According to r²SCAN, MgCd₃O₄ (No. 215) has a mean Bader basin volume (Mg) of 5.2 Å³, a mean Bader basin volume (Cd) of 17.4 Å³ and a mean Bader basin volume (O) of 15.8 Å³. At the r²SCAN level, Ca2Ir2Zn3Al (Cm) shows a mean Bader basin volume (Ca) of 14.2 Å³, a mean Bader basin volume (Ir) of 29.8 Å³, a mean Bader basin volume (Zn) of 18.3 Å³ and a mean Bader basin volume (Al) of 11.7 Å³. According to r²SCAN, BaMg₆Sn₂ (No. 123) has a mean Bader basin volume (Ba) of 29.5 Å³, a mean Bader basin volume (Mg) of 18.3 Å³ and a mean Bader basin volume (Sn) of 50.3 Å³. According to r2SCAN+rVV10, Rb2LaScS4 (P2/m) has a mean Bader basin volume (Rb) of 27.5 Å³, a mean Bader basin volume (La) of 20.9 Å³, a mean Bader basin volume (Sc) of 10.9 Å³ and a mean Bader basin volume (S) of 32.8 Å³. At the r²SCAN level, Ba2Zn2As2O (P63/mmc) shows a mean Bader basin volume (Ba) of 25.9 Å³, a mean Bader basin volume (Zn) of 15.5 Å³, a mean Bader basin volume (As) of 33.3 Å³ and a mean Bader basin volume (O) of 13.6 Å³. According to r2SCAN+rVV10, Sc₅AsTe₅ (No. 12) has a mean Bader basin volume (Sc) of 11.9 Å³, a mean Bader basin volume (As) of 32.5 Å³ and a mean Bader basin volume (Te) of 38.9 Å³. According to r²SCAN, CsV₅Se₈ (No. 12) has a mean Bader basin volume (Cs) of 33.0 Å³, a mean Bader basin volume (V) of 10.7 Å³ and a mean Bader basin volume (Se) of 28.0 Å³. At the r²SCAN level, Cs2Pt(CN)4 (Imma) shows a mean Bader basin volume (Cs) of 37.0 Å³, a mean Bader basin volume (Pt) of 23.8 Å³, a mean Bader basin volume (C) of 11.7 Å³ and a mean Bader basin volume (N) of 22.8 Å³. According to r²SCAN, EuZnGeS₄ (No. 70) has a mean Bader basin volume (Eu) of 20.5 Å³, a mean Bader basin volume (Zn) of 12.9 Å³, a mean Bader basin volume (Ge) of 12.9 Å³ and a mean Bader basin volume (S) of 28.1 Å³. According to r2SCAN+U+rVV10, MnIn2Br6Cl2 (C2/m) has a mean Bader basin volume (Mn) of 12.1 Å³, a mean Bader basin volume (In) of 18.5 Å³, a mean Bader basin volume (Br) of 38.5 Å³ and a mean Bader basin volume (Cl) of 32.2 Å³. At the r2SCAN+U level, AlV3O6 (C2) shows a mean Bader basin volume (Al) of 3.8 Å³, a mean Bader basin volume (V) of 7.8 Å³ and a mean Bader basin volume (O) of 13.2 Å³. At the r²SCAN level, Rh₅SnAs (No. 123) shows a mean Bader basin volume (Rh) of 15.9 Å³, a mean Bader basin volume (Sn) of 14.3 Å³ and a mean Bader basin volume (As) of 13.1 Å³. According to r²SCAN, Ti₅MoFe₄ (No. 123) has a mean Bader basin volume (Ti) of 9.6 Å³, a mean Bader basin volume (Mo) of 19.6 Å³ and a mean Bader basin volume (Fe) of 16.4 Å³. At the r2SCAN+rVV10 level, C₁₄H₂₀Br₂O₂ (No. 14) shows a mean Bader basin volume (C) of 8.9 Å³, a mean Bader basin volume (H) of 6.7 Å³, a mean Bader basin volume (O) of 13.4 Å³ and a mean Bader basin volume (Br) of 33.9 Å³. At the r²SCAN level, Dy₃Rh₃Ga₈ (No. 71) shows a mean Bader basin volume (Dy) of 16.6 Å³, a mean Bader basin volume (Rh) of 19.3 Å³ and a mean Bader basin volume (Ga) of 17.5 Å³. According to r2SCAN+rVV10, Sr₄SeBr₆ (No. 137) has a mean Bader basin volume (Sr) of 20.0 Å³, a mean Bader basin volume (Se) of 50.9 Å³ and a mean Bader basin volume (Br) of 40.6 Å³.